{"formula": "CdZn2HgSe3Te", "sg": "Cm", "xc": "PBEsol", "cell volume V [Å³]": 427.0, "number of formula units Z": 2}
{"formula": "SrSn4Se5", "sg": "Immm", "xc": "vdW-DF2", "cell volume V (Z = 2) [Å³]": 632.3}
{"formula": "ScYAlN3", "sg": "P3m1", "xc": "PBEsol", "unit cell volume [Å³]": 67.48, "number of atoms in the cell": 6, "volume per atom [Å³]": 11.25}
{"formula": "G-phase Ti6Co16Si7", "xc": "r²SCAN", "unit-cell volume [Å³]": 1360, "number of atoms in the cell": 116}
{"formula": "RePt2", "sg": "P-3m1", "xc": "r2SCAN+rVV10", "volume of the unit cell (Z = 1) [Å³]": 44.52, "volume per atom [Å³]": 14.84}
{"formula": "Hf2Zr2S7Se", "sg": "P3m1", "xc": "r2SCAN+D3(BJ)", "volume of the conventional unit cell [Å³]": 273.3, "number of formula units Z": 1, "volume per atom [Å³]": 22.78}
{"formula": "PtCuAl3", "sg": "P3m1", "xc": "PBEsol", "volume of the unit cell [Å³]": 76.68, "number of formula units Z": 1}
{"formula": "Ba2PCl", "sg": "R-3m", "xc": "PET-OMat-S (machine-learned potential)", "cell volume (hexagonal axes, Z = 3) [Å³]": 436.6}
{"formula": "ordered K0.5Na0.5SrCl3", "sg": "R3", "xc": "PBEsol", "conventional cell volume (hexagonal axes, 30 atoms) [Å³]": 913.9}
{"formula": "L12 TiAl3", "sg": "Pm-3m", "xc": "WC", "volume of the conventional unit cell [Å³]": 61.84, "number of atoms in the cell": 4}
{"formula": "AlOCl", "sg": "Pmmn", "xc": "PET-OMAD-S+D3(BJ) (machine-learned potential)", "unit cell volume (Z = 2) [Å³]": 86.07}
{"formula": "Ca2RuZn6", "sg": "P-3m1", "xc": "r²SCAN", "conventional cell volume [Å³]": 161.3, "number of atoms in the cell": 9}
{"formula": "BaAg2SiSe4", "sg": "I-42m", "xc": "r2SCAN+rVV10", "conventional cell volume [Å³]": 411.2, "number of atoms in the cell": 16}
{"formula": "Sn5C3Ge2", "sg": "P3m1", "xc": "WC", "conventional cell volume (Z = 1) [Å³]": 206.7}
{"formula": "Rh2B", "sg": "Pnnm", "xc": "PBEsol", "unit cell volume [Å³]": 70.45, "number of atoms in the cell": 6}
{"formula": "K2Ga2As3", "sg": "P2_1/c", "xc": "r²SCAN", "conventional cell volume [Å³]": 1466, "number of atoms in the cell": 56}